## Bi1 Fe1 O6 Sb1 (space group P312)
r2SCAN+U results
net moment: 0.5 μB/atom

## Ir2 Ru1 V1 (space group Ama2)
r²SCAN results
plasma frequency: 4.19 eV
rms Fermi velocity: 3.36 ×10⁵ m/s
resistivity times mean free path: 11.0 ×10⁻¹⁶ Ω m²
lowest plasma frequency: 4.00 eV
highest plasma frequency: 4.46 eV
resistivity times mean free path along best axis: 10.3 ×10⁻¹⁶ Ω m²

## Co1 Hf2 Ni1 (space group P4/mmm)
r²SCAN results
quadrupole coupling size (Co): 10.5 MHz
highest NQR line (Co): 2.24 MHz
field gradient Vzz (Ni): -0.48 ×10²¹ V/m²
field gradient's asymmetry (Ni): 0.74
quadrupole coupling size (Ni): 1.87 MHz
highest NQR line (Ni): 1.01 MHz

## Cr2 S4 Ti1 (space group C2/m)
r²SCAN results
states at the Fermi level: 0.17 per eV per atom